Calculated properties

ordered PbS₀.₆Se₀.₄ (space group Immm, orthorhombic) by DFT-HSE06 (remark: doubtful) → orientationally averaged effective hole mass (harmonic average) 0.124 m0
C₁₈H₁₀Cl₂ (space group P-1, triclinic), at 3 GPa by r2SCAN+D3(BJ)-ATM → orientationally averaged effective hole mass (harmonic average) 2.096 m0
Y₂W₂S₉ (space group P-1, triclinic) by DFT-PBEsol (remark: doubtful) → orientationally averaged effective hole mass (harmonic average) 1.331 m0
potassium metagallate (KGaO₂) (space group I-42d, tetragonal) by DFT-PBEsol → orientationally averaged effective hole mass (harmonic average) 2.067 m0, Voigt–Reuss–Hill shear modulus 28.74 GPa, Hill-averaged Young's modulus 75.25 GPa, elastic constant C11 146.9 GPa, elastic constant C12 42.58 GPa